## MgAl2TiO6 in R3, rhombohedral, missing Ti atom
r2SCAN with HSE06 band edges results
zero phonon line (electron capture at charge -3): 1.85 eV
relaxation energy (electron capture at charge -3): 1.18 eV
mean phonon energy (electron capture at charge -3): 70 meV
lower bound on the Huang Rhys factor (electron capture at charge -3): 16.9
classical barrier to nonradiative capture (electron capture at charge -3): 0.10 eV

## ZnBr2 in I41/acd, Br vacancy, site 32g at 0.01 -0.0 0.88
r2SCAN+rVV10 with HSE06 band edges results
zero phonon line (hole capture at charge -1): 2.46 eV
relaxation energy (hole capture at charge -1): 0.75 eV
mean phonon energy (hole capture at charge -1): 23 meV
lower bound on the Huang Rhys factor (hole capture at charge -1): 32.9
classical barrier to nonradiative capture (hole capture at charge -1): 0.97 eV
emission peak if radiative (hole capture at charge -1): 1.71 eV

## BaZr(BO3)2 in R-3, Al on Zr's site
r2SCAN with HSE06 band edges results
remark: further charges may be stable
zero phonon line (electron capture at charge 0): 4.47 eV
relaxation energy (electron capture at charge 0): 1.37 eV
mean phonon energy (electron capture at charge 0): 87 meV
classical barrier to nonradiative capture (electron capture at charge 0): 1.75 eV
emission peak if radiative (electron capture at charge 0): 3.10 eV
emission width at 300 K (electron capture at charge 0): 0.84 eV

## Na8Ga2O7 in P21/c, monoclinic, missing Na atom, reduced coordinates (0.16, 0.5, 0.48), position 4e
r2SCAN with HSE06 band edges results
remark: further charges may be stable
zero phonon line (electron capture at charge 0): 2.34 eV
relaxation energy (electron capture at charge 0): 1.17 eV
mean phonon energy (electron capture at charge 0): 48 meV
lower bound on the Huang Rhys factor (electron capture at charge 0): 24.7
classical barrier to nonradiative capture (electron capture at charge 0): 0.29 eV
emission peak if radiative (electron capture at charge 0): 1.16 eV

## BaTi2F10 in C2/c, monoclinic, Y-for-Ba substitution
r2SCAN with HSE06 band edges results
remark: further charges may be stable
zero phonon line (hole capture at charge 0): 4.44 eV
relaxation energy (hole capture at charge 0): 1.30 eV
mean phonon energy (hole capture at charge 0): 66 meV
lower bound on the Huang Rhys factor (hole capture at charge 0): 19.7
classical barrier to nonradiative capture (hole capture at charge 0): 1.89 eV
emission peak if radiative (hole capture at charge 0): 3.14 eV

## BaAg2MgV2O8 in P-3, N on O's site, site 6g at 0.09 0.33 0.68
r2SCAN with HSE06 band edges results
zero phonon line (electron capture at charge 0): 2.76 eV
relaxation energy (electron capture at charge 0): 0.75 eV
mean phonon energy (electron capture at charge 0): 61 meV
emission peak if radiative (electron capture at charge 0): 2.01 eV
emission width at 300 K (electron capture at charge 0): 0.55 eV

## zinc-blende GaN in F-43m, Fe on Ga's site
r2SCAN with HSE06 band edges results
zero phonon line (electron capture at charge +1): 2.34 eV
relaxation energy (electron capture at charge +1): 0.37 eV
mean phonon energy (electron capture at charge +1): 73 meV
lower bound on the Huang Rhys factor (electron capture at charge +1): 5.1
classical barrier to nonradiative capture (electron capture at charge +1): 2.59 eV
emission peak if radiative (electron capture at charge +1): 1.97 eV

## β-ThCl4, La-for-Th substitution
r2SCAN+rVV10 with HSE06 band edges results
remark: further charges may be stable
zero phonon line (electron capture at charge 0): 4.10 eV
relaxation energy (electron capture at charge 0): 1.61 eV
mean phonon energy (electron capture at charge 0): 26 meV
lower bound on the Huang Rhys factor (electron capture at charge 0): 62.2
classical barrier to nonradiative capture (electron capture at charge 0): 0.96 eV
emission peak if radiative (electron capture at charge 0): 2.49 eV

## spinel ZnIn2S4, S-on-Zn antisite
r2SCAN with HSE06 band edges results
remark: further charges may be stable
zero phonon line (electron capture at charge +1): 1.49 eV
relaxation energy (electron capture at charge +1): 0.50 eV
mean phonon energy (electron capture at charge +1): 24 meV
classical barrier to nonradiative capture (electron capture at charge +1): 0.48 eV
emission peak if radiative (electron capture at charge +1): 0.98 eV
emission width at 300 K (electron capture at charge +1): 0.39 eV

## C12H10Dy2O16 in P-1, S on O's site, site 2i at 0.19 0.44 0.43
r2SCAN+rVV10 with HSE06 band edges results
zero phonon line (electron capture at charge +1): 3.67 eV
relaxation energy (electron capture at charge +1): 0.92 eV
mean phonon energy (electron capture at charge +1): 94 meV
classical barrier to nonradiative capture (electron capture at charge +1): 2.07 eV
emission peak if radiative (electron capture at charge +1): 2.75 eV
emission width at 300 K (electron capture at charge +1): 0.71 eV

## Rb2NaHoF6 in I4/m, Rb vacancy
r2SCAN with HSE06 band edges results
remark: further charges may be stable
zero phonon line (electron capture at charge 0): 6.39 eV
relaxation energy (electron capture at charge 0): 2.96 eV
mean phonon energy (electron capture at charge 0): 46 meV
lower bound on the Huang Rhys factor (electron capture at charge 0): 64.9
classical barrier to nonradiative capture (electron capture at charge 0): 1.00 eV
emission peak if radiative (electron capture at charge 0): 3.43 eV

## Hf3O3N2 in Cm, Cl on O's site, site 2a at 0.91 0 0.82
r2SCAN with HSE06 band edges results
zero phonon line (hole capture at charge 0): 3.34 eV
relaxation energy (hole capture at charge 0): 1.01 eV
mean phonon energy (hole capture at charge 0): 47 meV
lower bound on the Huang Rhys factor (hole capture at charge 0): 21.5
emission peak if radiative (hole capture at charge 0): 2.33 eV

## SrAs2O6 in P-31m, trigonal, Si-for-As substitution
r2SCAN with HSE06 band edges results
zero phonon line (electron capture at charge 0): 3.67 eV
relaxation energy (electron capture at charge 0): 1.33 eV
mean phonon energy (electron capture at charge 0): 65 meV
lower bound on the Huang Rhys factor (electron capture at charge 0): 20.6
classical barrier to nonradiative capture (electron capture at charge 0): 1.03 eV
emission peak if radiative (electron capture at charge 0): 2.34 eV

## CdBe2Se3 in Fdd2, Fe on Cd's site
r2SCAN with HSE06 band edges results
zero phonon line (hole capture at charge -1): 2.52 eV
relaxation energy (hole capture at charge -1): 0.19 eV
mean phonon energy (hole capture at charge -1): 53 meV
lower bound on the Huang Rhys factor (hole capture at charge -1): 3.6
classical barrier to nonradiative capture (hole capture at charge -1): 7.23 eV
emission peak if radiative (hole capture at charge -1): 2.33 eV